DFT results

Within PBE+D3(BJ), CaH₈Mg₃ [Immm] (at 4.5 gigapascals) is found to have a directional harmonic mean hole mass ⟨1/mh*⟩⁻¹ of 0.772 mₑ. Within GGA-PBE, AgBiO₂ [Pmc2₁] is found to have a directional harmonic mean hole mass ⟨1/mh*⟩⁻¹ of 1.074 mₑ.